First-principles data

CsLaIrH5 (space group P4/nmm) by r2SCAN → cell volume V 267.7 Å³, number of formula units Z 2, volume per atom 16.73 Å³